r2SCAN gives Mo3W2V3 (Immm) a unit cell volume (16 atoms) of 235.8 Å³.
r2SCAN predicts that HfAg2F6 (P-62m) has a unit cell volume of 111.5 Å³ and a number of formula units Z of 1.
r2SCAN+U+rVV10 gives TiFeI4 (P-3m1) a unit cell volume (6 atoms) of 200.0 Å³ and a volume per atom of 33.33 Å³.
rev-vdW-DF2 gives ZrGeO4 (I41/a) a unit cell volume of 254.2 Å³ and a number of formula units Z of 4.
PBEsol gives SnRhMg2 (F-43m) a unit cell volume (16 atoms) of 277.1 Å³.
PBEsol predicts that Cd3MgSeSTe2 (Cm) has a unit cell volume of 473.6 Å³, a number of formula units Z of 2 and a volume per atom of 29.60 Å³.
r2SCAN predicts that CuPt3Ba4 (Pmm2) has a unit cell volume of 241.7 Å³ and a number of atoms in the cell of 8.
CHGNet 0.3.0 (machine-learned potential) gives B2 RuAl a unit cell volume of 26.96 Å³, a number of formula units Z of 1 and a volume per atom of 13.48 Å³.
r2SCAN0 gives HgZnCuBS4 (I-4) a unit cell volume (Z = 2) of 284.4 Å³ and a volume per atom of 17.78 Å³.
r2SCAN predicts that Ga3FeSc4 (P4/mmm) has a unit cell volume (8 atoms) of 141.4 Å³ and a volume per atom of 17.67 Å³.
PBEsol predicts that Ru6MoNb (P-6m2) has a unit cell volume (Z = 1) of 112.2 Å³.
r2SCAN+U gives Ni5OF8 (P-1) a unit cell volume of 311.4 Å³ and a number of atoms in the cell of 28.
r2SCAN predicts that IrOs4WSc2B2 (P4/mbm) has a unit cell volume of 272.6 Å³ and a number of atoms in the cell of 20.
HSE06 gives V3Ta5N8 (Amm2) a unit cell volume (32 atoms) of 312.4 Å³.
r2SCAN gives BiBaCsTeO6 (P4/nmm) a unit cell volume (20 atoms) of 323.2 Å³.
HSE06 gives K2SiC (Fd-3m) a unit cell volume of 4257 Å³, a number of atoms in the cell of 128 and a volume per atom of 33.26 Å³.
PBE predicts that Al6GaNAs6 (Imm2) has a unit cell volume of 590.1 Å³ and a number of atoms in the cell of 28.
SCAN+rVV10 predicts that AlB4P3As2 (R3m) has a unit cell volume (hexagonal axes, 30 atoms) of 419.0 Å³.
HSE06+D3(BJ) predicts that 2H-NbSe2 (P63/mmc) (remark: doubtful: a label or description may not fit the structure that was computed) has a unit cell volume of 123.1 Å³, a number of atoms in the cell of 6 and a volume per atom of 20.51 Å³.
r2SCAN gives higher manganese silicide Mn4Si7 a unit cell volume (Z = 4) of 513.0 Å³.
r2SCAN gives Ta2AlC MAX phase (P63/mmc) a unit cell volume (Z = 2) of 114.1 Å³.
PBEsol predicts that alpha-cristobalite SiO2 (P41212) (remark: doubtful) has a unit cell volume of 175.4 Å³ and a number of atoms in the cell of 12.
PBEsol gives HgPb4S5 (R-3m) a unit cell volume (hexagonal axes) of 736.1 Å³ and a number of formula units Z of 3.
r2SCAN predicts that Hg4Se3S (Cm) has a unit cell volume of 458.7 Å³ and a number of atoms in the cell of 16.
r2SCAN predicts that AlZn2BaGe (C2) has a unit cell volume (10 atoms) of 218.3 Å³.
MACE-MPA-0+D3(BJ) (machine-learned potential) predicts that Na4Cl3Br (I4/mmm) has a unit cell volume of 365.3 Å³, a number of formula units Z of 2 and a volume per atom of 22.83 Å³.
PET-OMat-S (machine-learned potential) gives CrCsSO6 (P312) a unit cell volume of 135.5 Å³ and a number of atoms in the cell of 9.
LAK gives NbP (I41md) a unit cell volume (8 atoms) of 132.4 Å³.
PBE gives Ga3YN4 (Pc) a unit cell volume of 210.6 Å³ and a number of atoms in the cell of 16.
r2SCAN+rVV10 gives Ge4Te3Se (R3m) a unit cell volume (hexagonal axes) of 633.6 Å³, a number of formula units Z of 3 and a volume per atom of 26.40 Å³.
r2SCAN+rVV10 predicts that Pr2SiO4CN2 (P-1) has a unit cell volume (20 atoms) of 268.0 Å³.
PBEsol gives GeSi4C5 (I-4m2) a unit cell volume of 213.9 Å³ and a number of formula units Z of 2.